Task: estimate the SevenNet-0 (machine-learned potential) result for Pb3O4 (Pbam).
Answer: unit cell volume (14 atoms) 252.2 Å³

Task: estimate the SevenNet-l3i5 (machine-learned potential) result for SrCaNb₂O₆ (No. 44).
Answer: unit-cell volume 263.9 Å³ and number of formula units Z 2

Q: What does PBEsol give for FePt6Hg (P4/mmm)?
A: The volume of the conventional unit cell is 121.5 Å³ and the number of atoms in the cell is 8.

Q: What does r2SCAN give for Ba₂Pt₂AgZn (No. 115)?
A: The unit cell volume is 152.9 Å³, the number of atoms in the cell is 6 and the volume per atom is 25.49 Å³.